DFT results

crystal  symmetry  system  method  longest distance from Pb to its first shell of neighbours [Å]  change in volume [%]
cotunnite-type PbBr2  No. 62  under an applied pressure of 2 GPa  r2SCAN  3.214  -7.206